DFT results

| formula | symmetry | method | energy of mixing from MgCdS2 and MgCdTe2 in the Cm structure [meV/atom] |
|---|---|---|---|
| ordered Mg0.5Cd0.5Te0.5S0.5 | Cm | hybrid DFT (HSE06) | 13.84 |